- cubic YCoH3 (yttrium cobalt hydride) [Pm-3m, #221]: r²SCAN magnetization M 0.00 μ_B/atom